Simulation summary

formula; symmetry; functional; result
hexagonal B₂NAs; P6̄m2, hexagonal; r2SCAN+rVV10; conventional cell volume (4 atoms) 53.92 Å³
orthorhombic Sc₅As₂P₂; Cmce, orthorhombic; r²SCAN; conventional cell volume (Z = 4) 679.3 Å³
tetragonal Fe₂TiGa; I4/mmm, tetragonal; r²SCAN; conventional cell volume (8 atoms) 106.3 Å³
hexagonal TiNb₂C; P6₃/mmc, hexagonal; SevenNet-0 (machine-learned potential); "conventional cell volume 120.3 Å³; number of formula units Z 2"
tetragonal Mg₂SeTe; I4̄2d, tetragonal; PBEsol; "conventional cell volume 472.7 Å³; number of formula units Z 4; volume per atom 29.55 Å³"
PdAuSn; I4mm; MACE-MPA-0 (machine-learned potential); "conventional cell volume 113.1 Å³; number of atoms in the cell 6"
1T-GeS₂; P3̄m1, trigonal; HSE06+D3; conventional cell volume (Z = 1) 56.16 Å³
orthorhombic SnPbSeTe; Pmm2, orthorhombic; PBEsol; "conventional cell volume (4 atoms) 122.3 Å³; volume per atom 30.58 Å³"
Cu2ZnGeO4; P2/c; HSE06+D3; "conventional cell volume (Z = 2) 173.3 Å³; volume per atom 10.83 Å³"
demicheleite-(Cl) (BiSCl); Pnma; PET-MAD-S 1.6+D3(BJ) (machine-learned potential); conventional cell volume (Z = 4) 309.0 Å³
orthorhombic Sc₈Te₃Se; Amm2, orthorhombic; HSE06; "conventional cell volume 522.0 Å³; number of formula units Z 2; volume per atom 21.75 Å³"
RbLaO2; R3m; r²SCAN; "conventional cell volume (hexagonal axes) 238.5 Å³; number of atoms in the cell 12; volume per atom 19.87 Å³"